Simulation summary

When Cs3La2ScSe6 [C2/m] is calculated with r2SCAN+rVV10, the m_e* along b is 0.58 m₀, the m_e* (⊥ bc) is 0.59 m₀ and the m_e*[001] is 0.71 m₀. When orthorhombic calcium copper sulfide CaCu4S3 [Cmcm] is calculated with r²SCAN, the m_e*[001] is 0.17 m₀, the m_e* along b is 0.50 m₀ and the a-axis electron effective mass is 0.64 m₀. We ran r2SCAN+rVV10 on rhombohedral potassium plutonium bromide K6PuBr8 [R-3] and found that its m_e* in the ab plane is 0.38 m₀ and its m_e*[001] is 0.39 m₀. We ran r2SCAN+rVV10 on rhombohedral cesium lithium holmium iodide CsLi2HoI6 [R-3] and found that its m_e* in the ab plane is 1.4 m₀ and its m_e*[001] is 13 m₀. We ran r2SCAN+rVV10 on monoclinic thallium cerium aluminum sulfide TlCeAlS4 [P21/m] and found that its a-axis electron effective mass is 17 m₀ and its m_e* along b is 34 m₀. When tetragonal Fe4OF6 [P42/nmc] is calculated with r2SCAN+U, the m_e* in the ab plane is 0.51 m₀ and the m_e*[001] is 0.48 m₀. We ran r2SCAN+rVV10 on orthorhombic potassium sodium palladium telluride KNaPdTe2 [Cmc21] and found that its a-axis electron effective mass is 0.24 m₀, its m_e*[001] is 1.3 m₀ and its m_e* along b is 4.4 m₀. When monoclinic CoSeO3·H2O [P21/c] is calculated with r2SCAN+U+rVV10, the conduction-band effective mass at 2° from the a axis is 20 m₀. We ran r²SCAN on monoclinic strontium calcium uranium nitride Sr3CaU2N6 [C2/m] and found that its m_e*[001] is 0.53 m₀, its m_e* along b is 0.63 m₀ and its m_e* (⊥ bc) is 1.2 m₀. We ran r²SCAN on AgInS2 [Pna21] and found that its m_e*[001] is 0.14 m₀, its a-axis electron effective mass is 0.15 m₀ and its m_e* along b is 0.16 m₀. When monoclinic ScN2H5F2 [P21/c] is calculated with r2SCAN+rVV10, the effective mass of electrons at an angle of 15° to the normal of the (100) plane is 7.0 m₀, the m_e* along b is 11 m₀ and the electron effective mass in a direction tilted 15 degrees from the c axis is 18 m₀. When orthorhombic IrAsS [Pmn21] is calculated with r²SCAN, the m_e*[001] is 0.45 m₀, the m_e* along b is 0.67 m₀ and the a-axis electron effective mass is 0.77 m₀. When monoclinic C4H6N6O5 [P21] is calculated with r2SCAN+rVV10, the m_e* along b is 21 m₀. When triclinic silver chromium oxide Ag2Cr2O7 [P-1] is calculated with r²SCAN, the m_e* at 42° from b is 3.9 m₀, the electron effective mass in a direction tilted 11 degrees from the c axis is 4.7 m₀ and the effective mass of electrons at an angle of 42° to the normal of the (100) plane is 8.9 m₀. We ran r2SCAN+rVV10 on monoclinic C8H8Cl2O6 [P21/c] and found that its m_e* along b is 2.7 m₀ and its m_e*[001] is 4.6 m₀. We ran r2SCAN+rVV10 on Rb2ThI2Cl4 [I4/mmm] and found that its m_e* in the ab plane is 17 m₀ and its m_e*[001] is 17 m₀. When trigonal K2PtO6H6 [P-3] is calculated with r2SCAN+rVV10, the m_e* in the ab plane is 2.0 m₀ and the m_e*[001] is 3.0 m₀. We ran r²SCAN on monoclinic potassium strontium calcium fluoride K2SrCaF6 [P21/c] and found that its conduction-band effective mass at 12° from the normal to the (001) plane is 0.56 m₀ and its electron mass transverse to that direction is 0.57 m₀. When Cs2TlRh3F12 [R-3m] is calculated with r²SCAN, the m_e* in the ab plane is 3.1 m₀. We ran r²SCAN on monoclinic silver copper titanium sulfide AgCuTiS3 [P21/m] and found that its m_e* along b is 0.72 m₀, its electron effective mass in a direction tilted 12 degrees from the c axis is 2.7 m₀ and its effective mass of electrons at an angle of 12° to the normal of the (100) plane is 26 m₀. When monoclinic AlSO5H [C2/c] is calculated with r²SCAN, the m_e* along b is 0.49 m₀, the electron effective mass in a direction tilted 14 degrees from the c axis is 0.50 m₀ and the effective mass of electrons at an angle of 14° to the normal of the (100) plane is 0.51 m₀. We ran r2SCAN+rVV10 on monoclinic YKGeS3 [P21/m] and found that its m_e* along b is 0.18 m₀, its conduction-band effective mass at 8° from the a axis is 4.0 m₀ and its conduction-band effective mass at 8° from the normal to the (001) plane is 21 m₀. We ran r2SCAN+rVV10 on orthorhombic C3F4 [Pbcn] and found that its a-axis electron effective mass is 0.65 m₀, its m_e*[001] is 0.67 m₀ and its m_e* along b is 0.74 m₀. When ZnAl2B28 [P1] is calculated with r²SCAN, the effective electron mass at 25° to the [1−10] direction is 0.72 m₀, the electron effective mass in a direction tilted 17 degrees from the c axis is 0.82 m₀ and the effective mass of electrons (14° from the normal to the a–c plane) is 2.2 m₀. We ran r²SCAN on monoclinic Sb3O4F [P2/c] and found that its electron effective mass in a direction tilted 14 degrees from the c axis is 0.80 m₀, its m_e* along b is 0.94 m₀ and its effective mass of electrons at an angle of 14° to the normal of the (100) plane is 1.6 m₀. We ran r2SCAN+rVV10 on monoclinic AgCs4IBr2 [P2/m] and found that its effective electron mass at 4° to the [101] direction is 0.54 m₀, its m_e* along b is 0.61 m₀ and its effective electron mass at 4° to the [10−1] direction is 1.6 m₀. We ran r2SCAN+rVV10 on monoclinic strontium cerium hafnium arsenide Sr3Ce2HfAs6 [C2/m] and found that its conduction-band effective mass at 9° from the normal to the (001) plane is 22 m₀, its conduction-band effective mass at 9° from the a axis is 31 m₀ and its m_e* along b is 34 m₀. We ran r2SCAN+rVV10 on monoclinic C12H10MnN2O6 [C2/c] and found that its electron effective mass along [101] is 23 m₀. We ran r2SCAN+U+rVV10 on Li2CoI4 [I-42m] and found that its m_e* in the ab plane is 26 m₀ and its m_e*[001] is 18 m₀. When BaHgSiS4 [Ama2] is calculated with r2SCAN+rVV10, the m_e*[001] is 0.84 m₀, the m_e* along b is 4.6 m₀ and the a-axis electron effective mass is 5.0 m₀. We ran r²SCAN on trigonal IrNaAsO6 [P-31c] and found that its m_e* in the ab plane is 1.2 m₀. When Fr2V3O8 [P4bm] is calculated with r2SCAN+U, the m_e* in the ab plane is 8.1 m₀ and the m_e*[001] is 21 m₀.